Calculated properties

[r2SCAN] monoclinic C6 Nb1 Ta5 in C2/m, isolated In solute atom: heat of solution of In on Nb's site = 3.42 eV, heat of solution of In on Nb's site at saturation = 3.42 eV, change of volume by one atom of In on Nb's site = 3.9 Å³